Simulation summary

RbGaH4 in F-43m, cubic (on the lattice of CsGaH4) was studied in r2SCAN, where its min. optical phonon freq. at Γ (imag. as negative) equals -134.3 cm^-1, its one-third of the trace of the high-frequency dielectric tensor equals 2.320, its zero-frequency electronic refractive index (directional average) equals 1.523 and its birefringence Δn (ne − no) equals 0.000.
Within r2SCAN with HSE06 band edges, a vacancy on the P sublattice (V_P) in La2AgP2O in C2/m, monoclinic (site 4i at 0.45 0 0.55) is found to have a trap level Et − Ev (+1/0) of 0.57 eV and a trap depth Ec − Et (+1/0) of 0.01 eV.
TlPb2NpCl8 in Pmmm, orthorhombic was studied in r2SCAN+rVV10, where its V/N equals 28.5 Å^3/atom.
Cs2Sb2STe3 in P1 was studied in PBEsol (remark: without LO-TO splitting), where its ω_max(Γ) equals 337 cm^-1.
C30H38N6O4 in P-1, triclinic was studied in r2SCAN+rVV10, where its number of 2p electrons per nitrogen atom in filled states equals 3.4 and its centre of gravity of the occupied N 2p states with respect to the top of the valence band equals -4.68 eV.
Li2FeV(P2O7)2 in P1, triclinic was studied in r2SCAN+U, where its total magnetic moment per atom equals 0.14 μB/atom.
Y5Mg4Zn in P4/mmm, tetragonal was studied in r2SCAN, where its first-neighbor distance r(Y–Zn) equals 3.13 Å and its first-neighbor distance r(Y–Mg) equals 3.28 Å.
Within r2SCANh, NaMg7Zn15GaN16 in P3m1 is found to have a calculated Eg of 1.39 eV.
Within r2SCAN+rVV10, Au3Sb4 in P2/m, monoclinic (no spin) is found to have a formation energy from the elements of 0.11 eV atom⁻¹.
SrLa2CuO5 in C2/m, monoclinic was studied in r2SCAN, where its highest magnetic moment on any atom equals 0.45 Bohr magnetons, its μ0M equals 0.00 T and its energy advantage of parallel spin alignment over the best alternative arrangement equals -68 meV per magnetic atom.
Within HSE06 with independent particles, La2PtO4 in Cmce, orthorhombic is found to have a HSE06 high-frequency dielectric constant in the independent-particle approximation of 5.04 and an α_HSE06(193 nm) of 55.45 per μm.
CuSbS in Pnma, orthorhombic was studied in HSE06, where its calculated Eg equals 0.62 eV.
Within r2SCAN, Ba3ScB9O18 in P63/m is found to have a bulk modulus B0 of 62 GPa.
Within PBEsol, Li4BaP2 in R-3m, rhombohedral is found to have a min. optical phonon freq. at Γ (imag. as negative) of 91.16 cm^-1, a one-third of the trace of the high-frequency dielectric tensor of 8.560 and a zero-frequency electronic refractive index (directional average) of 2.926.
Within r2SCAN+rVV10, TiSbS3 in Pnma, orthorhombic is found to have a total magnetic moment per atom of 0.20 μB/atom.
NbPt4Se8Te2 in P3m1 (+0.8% biaxial strain in the (0001) plane) was studied in rVV10, where its V/N equals 23.4 Å^3/atom.
Interstitial O in Ag4SiO4 in P42/n was studied in r2SCAN with HSE06 band edges, where its lattice relaxation energy for electron capture by the +1 charge state equals 0.29 eV, its mean phonon energy ħω for electron capture at q = +1 equals 51 meV and its PL FWHM (300 K, electron capture, initial charge +1) equals 0.33 eV.
rock-salt chromium(II) selenide was studied in r2SCAN, where its formation energy from the elements equals -0.70 eV atom⁻¹.
Within r2SCAN, In3AlN4 in Cm, monoclinic is found to have a band gap energy Eg at T = 300 K (r2SCAN) of 0.54 eV.
Within r2SCAN+rVV10, RhPCl2 in P3m1, trigonal is found to have an E_above_hull of 0.0 meV/atom, an E_coh of 3.98 eV atom⁻¹ and a mass per unit volume of 4.32 g/cc.
Ba2SrMnReO8 in R3m, rhombohedral was studied in HSE06, where its V/N equals 16.0 Å^3/atom.
Within r2SCAN, LaYFe2Ge2Si4 in Amm2, orthorhombic is found to have a formation energy from the elements of -0.45 eV atom⁻¹.
Within MACE-MPA-0 (machine-learned potential), NiAs-type NiTe in P63/mmc is found to have a C44 of 34.80 GPa, a νH of 0.331, an aggregate compressional wave velocity VP of 4.120 km s⁻¹, a polycrystalline transverse sound velocity of 2.069 km s⁻¹ and a Debye characteristic temperature from elastic data of 260.1 K.
Within r2SCAN, TiMnRu2 in P4/mmm, tetragonal is found to have a ⟨q_Bader⟩(Ti) of 1.45 e, a ⟨q_Bader⟩(Mn) of 0.67 e and a ⟨q_Bader⟩(Ru) of -1.06 e.